Task: estimate the r²SCAN result for Au<sub>2</sub>ThP<sub>2</sub> in P-3m1.
Answer: total magnetic moment per atom 0.00 μ_B/atom

Q: What does r²SCAN give for the 99Ru Mössbauer spectrum of Pd<sub>3</sub>Ru<sub>3</sub>Ta<sub>2</sub> in Pmmm?
A: The average isomer shift relative to Ru metal is -0.11 mm/s.

Task: estimate the r2SCAN+rVV10 result for NiTe2Se2 in C2/m.
Answer: μ<sub>0M</sub> 0.023 T and electron spin polarisation at ε<sub>F</sub> 35 %

Task: estimate the r2SCAN+rVV10 result for C<sub>6</sub>H<sub>4</sub>ClCu<sub>2</sub>N<sub>5</sub> in Cc.
Answer: elastic shear modulus 19.6 GPa, Young's modulus 50.4 GPa, lateral contraction ratio ν 0.29, density 2.67 g/cm3, bulk modulus of elasticity 26.5 GPa and universal anisotropy index A^U 7.0

Task: estimate the HSE result for Cu<sub>2</sub>YbLa<sub>3</sub>O<sub>8</sub> in P4mm.
Answer: calculated lowest direct bandgap 2.59 eV

Task: estimate the r²SCAN result for Al<sub>6</sub>Cu<sub>6</sub>Sr in Immm.
Answer: second-order elastic constant C<sub>11</sub> 211 GPa, second-order elastic constant C<sub>12</sub> 50.1 GPa, second-order elastic constant C<sub>13</sub> 60.0 GPa, second-order elastic constant C<sub>22</sub> 242 GPa, second-order elastic constant C<sub>23</sub> 25.2 GPa and second-order elastic constant C<sub>33</sub> 225 GPa

Task: estimate the r2SCAN+rVV10 result for a film of orthorhombic CuSe<sub>2</sub>(010) on rhombohedral Al<sub>6</sub>Ge<sub>5</sub>(10-11).
Answer: smallest cross-interface atomic separation 2.36 angstrom and interface dipole Δ 0.56 eV

Task: estimate the r²SCAN result for Gd3Bi5O12 in I-43m.
Answer: phonon cut-off frequency ν<sub>max</sub> 658 cm-1, highest longitudinal-optic mode frequency at the Brillouin zone centre 641 cm-1, average phonon wavenumber 278 cm-1, Debye temperature from the mean phonon frequency 533 K, widest gap in the phonon density of states 14 cm-1 and vibrational energy at 0 K 51.6 meV atom⁻¹

Q: What does r2SCANh give for In<sub>6</sub>Cs<sub>8</sub>Si<sub>7</sub>O<sub>26</sub> in Cm?
A: The total magnetic moment per atom is 0.00 μ_B/atom.

Task: estimate the r2SCAN+U result for Co<sub>3</sub>Ni<sub>2</sub>O<sub>8</sub> in P-1.
Answer: elastic shear modulus 91.0 GPa, Young's modulus 231 GPa, lateral contraction ratio ν 0.27, density 5.74 g/cm3, bulk modulus of elasticity 159 GPa and universal anisotropy index A^U 0.68

Task: estimate the r²SCAN result for the Al<sub>Si</sub> defect in amorphous Si<sub>2</sub>N<sub>2</sub>O (average over sites) (remark: the same calculation in HSE06 failed its lab check in oxides; a learned potential made the glass).
Answer: acceptor level (0/-1) above E<sub>v</sub> 0.38 eV

Task: estimate the r²SCAN result for GaTlSi<sub>3</sub>O<sub>8</sub> in P-1.
Answer: principal component of the electric field gradient at the thallium site -9.32 ×10²¹ V/m², quadrupole asymmetry parameter for thallium 0.68, principal component of the electric field gradient at the gallium site -2.55 ×10²¹ V/m², quadrupole asymmetry parameter for gallium 0.25, unsigned quadrupole coupling constant (QCC) of Ga 10.5 MHz and Ga NQR frequency ν<sub>NQR</sub> (highest line) 5.33 MHz

Q: What does r²SCAN give for Be<sub>15</sub>Au<sub>22</sub>Ir<sub>10</sub> in Pm?
A: The density is 16.28 g/cm3, the energy above the lowest-energy combination of other phases is 41 meV atom⁻¹, the atomization energy per atom is 4.62 eV atom⁻¹ and the density of states at the Fermi level is 0.23 per eV per atom.

Task: estimate the r²SCAN result for PtIrZrMg in I-4m2.
Answer: elastic shear modulus 77.1 GPa, Young's modulus 202 GPa, lateral contraction ratio ν 0.31, density 12.5 g/cm3, bulk modulus of elasticity 179 GPa and universal anisotropy index A^U 0.43

Q: What does r²SCAN give for double perovskite NbEuBa<sub>2</sub>O<sub>6</sub> in Fm-3m?
A: The electron DOS effective mass is 5.4 mₑ, the conduction band effective density of states N<sub>c</sub> at 300 K is 3.2e+20 cm⁻³, the E(next same-spin CB) − E(lowest CB) is 2.43 eV, the exchange splitting between the conduction band minima of the two spin channels is 2.32 eV, the m<sub>h</sub>* is 2.2 mₑ and the hole DOS effective mass is 2.9 mₑ.

Task: estimate the r²SCAN result for PdMg<sub>4</sub>Y in Pmma.
Answer: ⟨V<sub>Bader</sub>⟩(Y) 22.0 Å^3, ⟨V<sub>Bader</sub>⟩(Mg) 14.5 Å^3 and ⟨V<sub>Bader</sub>⟩(Pd) 51.8 Å^3